Calculated properties

- magnesium hafnate (MgHfO₃) (R3̄, #148), neutral Hf self-interstitial (Hfᵢ), 40 atoms per supercell: r2SCAN+D3(BJ) (remark: doubtful: differences from other cells or methods may come from unequal k-meshes, smearings or other settings) largest spin moment on one atom 0.482 μB
- Sc₃Ni₂Ge₄ (C2/m, #12): DFT-r2SCAN absorption of a small sphere in water (400 to 700 nm) 13 μm²/μm³, absorption of a small sphere in water (700 to 1350 nm) 5.6 μm²/μm³